DFT results

We ran DFT (r2SCAN) on monoclinic La2Cu(SeO3)4 in P21/c and found that its average volume per atom is 15.8 Å^3/atom. When the rhombohedral bismuth (01-12)/cubic boron arsenide (110) interface is calculated with r²SCAN+rVV10 (remark: this method failed a lab check: work of separation), the work of separation W_sep is 0.86 J m-2.